C8H6O5Pb (P21/c, monoclinic); r2SCAN+rVV10; formation enthalpy: -0.61 eV atom⁻¹
CdVPd2 (P4/mmm, tetragonal); PBEsol; formation enthalpy: -0.29 eV atom⁻¹
SrSiF6 (strontium silicofluoride) (R-3, rhombohedral); r2SCAN; formation enthalpy: -3.78 eV atom⁻¹
MgVGe (P4/nmm, tetragonal); r2SCAN; formation enthalpy: -0.30 eV atom⁻¹
Ca4IrAg (C2/c); r2SCAN; formation enthalpy: -0.32 eV atom⁻¹
EuBiW2O9 (Pnma, orthorhombic); revPBE+D3; formation enthalpy: -2.11 eV atom⁻¹
ZrAuLi2 (Pmm2, orthorhombic); r2SCAN; formation enthalpy: -0.19 eV atom⁻¹
MnNiAs4 (P2/m, monoclinic); r2SCAN; formation enthalpy: -0.26 eV atom⁻¹